DFT results

We ran DFT-r2SCAN on Na on Zn's site next to interstitial H in zinc-blende ZnS in F-43m and found that its metastable transition level above valence band (-1/-2) is 1.53 eV.